Calculated properties

| formula | space group | theory | conventional cell volume (Z = 4) [Å³] |
|---|---|---|---|
| Cs3FeBr5 | I4/mcm | r2SCAN+U | 1446 |